| Compound | Symmetry | Functional | Bulk modulus B [GPa] | measured |
|---|---|---|---|---|
| LiI | Fm-3m | r2SCAN+D4 | 22 | bulk modulus = 18.8 GPa (NaCl type, mean cation polyhedral modulus, equals crystal's by symmetry) |